formula  space group  method  result
LaNiGa$_{3}$  No. 107  HSE06  cell volume (10 atoms) 188.3 Å³; volume per atom 18.83 Å³
Cs$_{2}$BaI$_{4}$  No. 12  r²SCAN  unit cell volume (14 atoms) 747.4 Å³; volume per atom 53.38 Å³
CoO$_{2}$ (cobalt dioxide)  No. 166  rVV10  cell volume V (hexagonal axes) 90.77 Å³; number of formula units Z 3
ScB$_{5}$N$_{6}$  No. 156  PBE  cell volume (12 atoms) 84.73 Å³
MgCo$_{6}$Ge$_{2}$Si$_{4}$  No. 191  PBE  cell volume 160.5 Å³; number of formula units Z 1; volume per atom 12.35 Å³
Hg$_{3}$SeTe$_{2}$  No. 44  PET-OMAD-S+D3(BJ) (machine-learned potential)  unit cell volume 377.4 Å³; number of atoms in the cell 12
monoclinic indium monoselenide  -  r2SCAN+D3(BJ)  conventional cell volume 214.8 Å³; number of atoms in the cell 8
Co$_{2}$Zr$_{2}$TaN$_{5}$  No. 164  r²SCAN  unit cell volume (Z = 1) 129.3 Å³
Ca$_{4}$ZnSe$_{5}$  No. 166  PBEsol  volume of the unit cell (hexagonal axes) 712.8 Å³; number of formula units Z 3; volume per atom 23.76 Å³
NaAg$_{3}$HfSe$_{4}$  No. 215  MS1  volume of the conventional unit cell 248.2 Å³; number of formula units Z 1
HfZrB$_{3}$  No. 63  r²SCAN  cell volume (20 atoms) 226.6 Å³
InAlS3  Cm  PBE+D3(BJ)  volume of the unit cell 207.0 Å³; number of atoms in the cell 10
TiNb$_{2}$Ga$_{2}$  No. 127  PBEsol  volume of the conventional unit cell (10 atoms) 162.5 Å³; volume per atom 16.25 Å³
CsNaGeSi$_{5}$As$_{6}$  No. 11  r²SCAN  unit-cell volume 782.0 Å³; number of formula units Z 2
ordered CdTe$_{0.5}$Se$_{0.5}$  No. 115  PET-MAD-S 1.6 (machine-learned potential)  unit cell volume (4 atoms) 128.0 Å³
MgHfZrIn$_{3}$  No. 139  r²SCAN  unit cell volume (Z = 4) 525.2 Å³